Simulation summary

Calculations on Co2NiGe2 (space group R3m) with r2SCAN yield a unit cell volume (hexagonal axes) of 176.4 Å³, a number of atoms in the cell of 15 and a volume per atom of 11.76 Å³.
With PBEsol, we obtain for rhombohedral LaOF a unit cell volume (hexagonal axes) of 279.3 Å³, a number of formula units Z of 6 and a volume per atom of 15.52 Å³.
Calculations on Na3AlF6 (space group P-31c) with r²SCAN+rVV10 yield a unit cell volume of 252.0 Å³ and a number of atoms in the cell of 20.
Calculations on Cd4HgZnSe6 (space group P3m1) with HSE06 yield a unit cell volume of 337.3 Å³ and a number of atoms in the cell of 12.
Calculations on VRh4Pt4 (space group I4/mmm) with r2SCAN yield a unit cell volume (Z = 2) of 256.7 Å³ and a volume per atom of 14.26 Å³.
With LDA, we obtain for ScInPbBr6 (space group P312) a unit cell volume of 291.2 Å³, a number of atoms in the cell of 9 and a volume per atom of 32.35 Å³.
With r2SCAN, we obtain for elpasolite-type Cs2AgInF6 a unit cell volume (Z = 4) of 742.4 Å³ and a volume per atom of 18.56 Å³.
Calculations on CdCu3O4 (space group Pm) with PET-OMat-S (machine-learned potential) yield a unit cell volume (8 atoms) of 100.2 Å³.
With PBEsol, we obtain for Ta12Os3Ru (space group I4/mmm) a unit cell volume (Z = 2) of 531.4 Å³ and a volume per atom of 16.60 Å³.
With LDA, we obtain for Al2NP (space group P3m1) a unit cell volume (4 atoms) of 58.73 Å³.
With PBE, we obtain for MnCrO3 (space group R3) a unit cell volume (hexagonal axes, 30 atoms) of 295.5 Å³.
With r²SCAN+rVV10, we obtain for RhTe (space group P6_3/mmc) a unit cell volume of 78.96 Å³, a number of formula units Z of 2 and a volume per atom of 19.74 Å³.
With rev-vdW-DF2, we obtain for PtPdTe3S (space group P3m1) a unit cell volume of 142.3 Å³ and a number of atoms in the cell of 6.
With r²SCAN+D4, we obtain for CdGeI4 (space group C2/m) a unit cell volume (12 atoms) of 437.8 Å³.
With r2SCAN, we obtain for CaPtZn2Ge (space group Imm2) a unit cell volume of 183.9 Å³, a number of formula units Z of 2 and a volume per atom of 18.39 Å³.
Calculations on BaHg3ZnTe5 (space group P2_12_12_1) with r²SCAN+rVV10 yield a unit cell volume (40 atoms) of 1339 Å³ and a volume per atom of 33.48 Å³.
With PBE, we obtain for LaSO (space group Cmce) a unit cell volume (Z = 8) of 473.2 Å³ and a volume per atom of 19.72 Å³.
Calculations on Na5CuO2Te (space group P4/mmm) with r2SCAN yield a unit cell volume (Z = 1) of 183.7 Å³ and a volume per atom of 20.41 Å³.
Calculations on Co4(C2O4)(PO4)2·2H2O (space group P21/c) with r²SCAN+U+rVV10 yield a unit cell volume of 512.2 Å³ and a number of formula units Z of 2.
With PET-OMAD-S (machine-learned potential), we obtain for Zr3NbGa2C2 (space group P3m1) a unit cell volume of 127.0 Å³ and a number of atoms in the cell of 8.
With r2SCAN, we obtain for RbNaCdS2 (space group I-4m2) a unit cell volume of 265.8 Å³ and a number of atoms in the cell of 10.
With r2SCAN, we obtain for TlCu4Se3 (space group P4/mmm) a unit cell volume of 155.4 Å³ and a number of atoms in the cell of 8.
With PBE, we obtain for Mg3Cd3TeS5 (space group P31m) a unit cell volume (12 atoms) of 312.4 Å³.
Calculations on Pt9Al2Sn (space group P-3m1) with r2SCAN yield a unit cell volume (Z = 1) of 182.9 Å³ and a volume per atom of 15.25 Å³.
With r²SCAN+rVV10, we obtain for Fe2SBr2 (space group Pnma) a unit cell volume (20 atoms) of 490.6 Å³.
Calculations on GaSe (space group P-6m2) with PBE+D4 yield a unit cell volume (8 atoms) of 194.2 Å³ and a volume per atom of 24.28 Å³.
Calculations on MgZn4Te2Se3 (space group P1) with PBEsol yield a unit cell volume of 252.9 Å³ and a number of formula units Z of 1.
With r2SCAN, we obtain for RhIr4 (space group I4/m) a unit cell volume of 140.9 Å³, a number of atoms in the cell of 10 and a volume per atom of 14.09 Å³.
With PBEsol, we obtain for In4P3As (space group Amm2) a unit cell volume of 415.0 Å³ and a number of formula units Z of 2.
Calculations on K2LaYTe4 (space group P2/m) with r2SCAN yield a unit cell volume of 300.2 Å³ and a number of formula units Z of 1.
Calculations on BiSbSTe2 (space group R3m) with MACE-MPA-0+D3(BJ) (machine-learned potential) yield a unit cell volume (hexagonal axes, Z = 3) of 444.5 Å³.
Calculations on Cr5Si3 (space group I4/mcm) with r²SCANh yield a unit cell volume (Z = 4) of 411.8 Å³.